zinc silicon diphosphide (ZnSiP2) [#160]
functional: r2SCAN
unit cell volume (hexagonal axes): 229.0 Å³
number of formula units Z: 3

Ca2CdCuO4 [#65]
functional: r2SCAN
cell volume V (Z = 2): 207.9 Å³

Heusler TiCo2Si
functional: MACE-MPA-0 (machine-learned potential)
unit cell volume (16 atoms): 185.8 Å³
volume per atom: 11.61 Å³

HfNbO4 [#119]
functional: r2SCAN
unit cell volume: 162.4 Å³
number of formula units Z: 2

B2NAs [#187]
functional: LDA
conventional cell volume (4 atoms): 51.48 Å³

KFeSiO4 [#159]
functional: HSE06
cell volume: 218.1 Å³
number of atoms in the cell: 14

A15 V3Ga [Pm-3n]
functional: r2SCAN
unit cell volume (Z = 2): 107.8 Å³

RbKBi2S4 [#5]
functional: r²SCAN+rVV10
unit cell volume: 490.2 Å³
number of atoms in the cell: 16

V6GaSn [#53]
functional: PBE
unit cell volume: 232.2 Å³
number of formula units Z: 2
volume per atom: 14.51 Å³

HgTi(AsO4)2 [#12]
functional: r²SCAN+rVV10
unit-cell volume: 333.4 Å³
number of atoms in the cell: 24

NiRh6Ga5 [#71]
functional: r2SCAN
unit-cell volume (24 atoms): 319.9 Å³
volume per atom: 13.33 Å³

Sc8S [P-62m]
functional: PET-MAD-S 1.6 (machine-learned potential)
volume of the conventional unit cell (Z = 1): 203.0 Å³
volume per atom: 22.56 Å³

K3NaS2 [#115]
functional: HSE06
cell volume: 189.3 Å³
number of formula units Z: 1
volume per atom: 31.56 Å³

tungsten dinitride (WN2) [#187]
functional: PBEsol
unit cell volume: 28.28 Å³
number of atoms in the cell: 3

tetragonal Cr5Si3
functional: rVV10
volume of the unit cell (Z = 4): 380.2 Å³

CsRbNa2S2 [P4mm]
functional: PBEsol
conventional cell volume: 170.3 Å³
number of atoms in the cell: 6